DFT results

PET-MAD-S 1.6 (machine-learned potential) gives Sn (#225) a unit cell volume (4 atoms) of 108.7 Å³.

PBE gives Ru3PtSiGe3 (#6) a unit cell volume (8 atoms) of 120.5 Å³.

PBEsol gives KH2N (P21/m) a cell volume V of 102.8 Å³, a number of atoms in the cell of 8 and a volume per atom of 12.85 Å³.

PBEsol predicts that Fe3Pt2Mn3 (#166) (remark: not the ground state) has a cell volume V (hexagonal axes, 24 atoms) of 303.0 Å³.